Crystal  Space group  System  Theory  Result
rhombohedral CsK2TlBr6  R3  -  r²SCAN+rVV10  field gradient Vzz (Cs) 4.69 ×10²¹ V/m²; field gradient's asymmetry (Cs) 0.00; quadrupole coupling size (Cs) 0.389 MHz; highest NQR line (Cs) 0.083 MHz; field gradient Vzz (Tl) -1.45 ×10²¹ V/m²; field gradient's asymmetry (Tl) 0.00
monoclinic KMn3FeO8  Cm  -  r²SCAN+U  field gradient Vzz (K) 3.35 ×10²¹ V/m²; field gradient's asymmetry (K) 0.31; quadrupole coupling size (K) 4.89 MHz; highest NQR line (K) 2.49 MHz; field gradient Vzz (Fe) 2.47 ×10²¹ V/m²; field gradient's asymmetry (Fe) 0.07
cubic FeSi  Pm-3m  species: Si  DFT-r2SCAN  energy given off on taking up solid Si 0.30 eV per Si atom; mass that the first step takes up as Si 33.5 %
Tl4ZrS4  P-1  -  r²SCAN+rVV10  gap slope with pressure -25.5 meV/GPa; theoretical gap slope with log volume 0.71 eV; theoretical least direct gap slope with log volume 2.02 eV; hydrostatic bulk modulus 28.0 GPa
monoclinic Ge3SeS2  P21/m  -  r²SCAN+rVV10  mean electron effective mass 0.22 electron masses
alpha-Si3N4  P31c  -  DFT-r2SCAN  switching barrier upper bound 251 meV/atom; polar well depth upper bound 251 meV/atom; non-polar reference's energy above the crystal 251 meV/atom
monoclinic Cu3OF5  P21  -  DFT-r2SCAN  mean Bader basin volume (Cu) 8.4 Å³; mean Bader basin volume (O) 12.5 Å³; mean Bader basin volume (F) 11.8 Å³
tetragonal NiCuIn4  I4/mcm  -  DFT-r2SCAN  mean Bader basin volume (Ni) 14.7 Å³; mean Bader basin volume (Cu) 15.1 Å³; mean Bader basin volume (In) 21.5 Å³